Simulation summary

Within DFT-PBE, RuCoNiGe₆ in C2/m, #12 is found to have a volume of the conventional unit cell of 581.8 Å³ and a number of atoms in the cell of 36.
Within rev-vdW-DF2, S in P2₁2₁2, #18 is found to have a volume of the unit cell (16 atoms) of 416.3 Å³.
Within DFT-r2SCAN, YAsTe in P4/nmm, #129 is found to have a volume of the unit cell of 151.6 Å³ and a number of atoms in the cell of 6.
Within HSE06+D3, Bi₃(TeO₆)(BO₃) in P6₃, #173 is found to have a unit cell volume of 381.1 Å³ and a number of atoms in the cell of 28.
Pt5Zn in P4/mmm was studied in PET-OMAD-S (machine-learned potential), where its unit-cell volume equals 87.92 Å³, its number of formula units Z equals 1 and its volume per atom equals 14.65 Å³.
Within DFT-r2SCAN, Pd3CrS4 in P-43m is found to have a volume of the conventional unit cell of 175.4 Å³, a number of formula units Z of 1 and a volume per atom of 21.93 Å³.
Within DFT-PBEsol, Sc₂GaAlN₄ in P3m1, #156 is found to have a volume of the unit cell (8 atoms) of 99.88 Å³.
Within DFT-PBEsol, Mn₃O₄ in Fd3̄m, #227 is found to have a cell volume V (Z = 8) of 552.0 Å³ and a volume per atom of 9.857 Å³.
Li(H₂SeO₃)(HSeO₃) in Pc, #7 was studied in vdW-DF3-opt2, where its volume of the unit cell equals 254.4 Å³ and its number of formula units Z equals 2.
Within r2SCAN+rVV10, InGaZnO₄ in R3m, #160 is found to have a volume of the unit cell (hexagonal axes) of 242.6 Å³, a number of atoms in the cell of 21 and a volume per atom of 11.55 Å³.
Within optB88-vdW, Ir₂NiSn in P4/mmm, #123 is found to have a volume of the conventional unit cell (4 atoms) of 61.01 Å³ and a volume per atom of 15.25 Å³.
Zr₃Pt in Pm3̄n, #223 was studied in DFT-PBE, where its unit-cell volume equals 162.3 Å³ and its number of formula units Z equals 2.